{"formula": "Sb3Se6Sn", "sg": "No. 11", "xc": "r²SCAN+rVV10", "states at Fermi level with spin-orbit coupling [per eV per atom]": 0.32}
{"formula": "HfN4Y3", "sg": "No. 65", "xc": "DFT-r2SCAN", "states at Fermi level with spin-orbit coupling [per eV per atom]": 0.14, "cohesive energy with spin-orbit coupling [eV/atom]": 6.65}
{"formula": "Sb3SrZn3", "sg": "No. 176", "xc": "r²SCAN+rVV10", "states at Fermi level with spin-orbit coupling [per eV per atom]": 0.36}
{"formula": "CoIr", "sg": "No. 51", "xc": "DFT-r2SCAN", "states at Fermi level with spin-orbit coupling [per eV per atom]": 0.95, "cohesive energy with spin-orbit coupling [eV/atom]": 5.48}
{"formula": "BiGaTe2", "sg": "No. 166", "xc": "r²SCAN+rVV10", "states at Fermi level with spin-orbit coupling [per eV per atom]": 0.02}
{"formula": "Sc5Sb2P", "sg": "Pnma", "xc": "DFT-r2SCAN", "states at Fermi level with spin-orbit coupling [per eV per atom]": 0.66}
{"formula": "MnPtZn2", "sg": "No. 59", "xc": "DFT-r2SCAN", "states at Fermi level with spin-orbit coupling [per eV per atom]": 0.29, "cohesive energy with spin-orbit coupling [eV/atom]": 3.31}
{"formula": "RhPt3Bi4", "sg": "P2/m", "xc": "DFT-r2SCAN", "states at Fermi level with spin-orbit coupling [per eV per atom]": 0.45}
{"formula": "InPd6SbSr2", "sg": "No. 12", "xc": "DFT-r2SCAN", "states at Fermi level with spin-orbit coupling [per eV per atom]": 0.46}
{"formula": "GeIn4S8Sn", "sg": "No. 160", "xc": "r²SCAN+rVV10", "states at Fermi level with spin-orbit coupling [per eV per atom]": 0.17}
{"formula": "Mo3Ta", "sg": "No. 129", "xc": "DFT-r2SCAN", "states at Fermi level with spin-orbit coupling [per eV per atom]": 0.36}
{"formula": "YPt2Ga", "sg": "P63/mmc", "xc": "DFT-r2SCAN", "states at Fermi level with spin-orbit coupling [per eV per atom]": 0.51}
{"formula": "Hf5ScZn6", "sg": "No. 71", "xc": "DFT-r2SCAN", "states at Fermi level with spin-orbit coupling [per eV per atom]": 0.54, "cohesive energy with spin-orbit coupling [eV/atom]": 3.83}
{"formula": "Rb3Ce2HgS6", "sg": "C2/m", "xc": "r²SCAN+rVV10", "states at Fermi level with spin-orbit coupling [per eV per atom]": 0.90}
{"formula": "Nb3Te2", "sg": "No. 139", "xc": "r²SCAN+rVV10", "states at Fermi level with spin-orbit coupling [per eV per atom]": 0.51}
{"formula": "Ir2MoPt", "sg": "No. 40", "xc": "DFT-r2SCAN", "states at Fermi level with spin-orbit coupling [per eV per atom]": 0.72}